{"compound": "Cs2CaSnO4", "space_group": "P2/m", "method": "r2SCAN", "unit cell volume (8 atoms) [Å³]": 141.0}
{"compound": "Ba4Zn6TlGaSn8", "space_group": "I-42m", "method": "HSE06", "unit cell volume (Z = 2) [Å³]": 1073}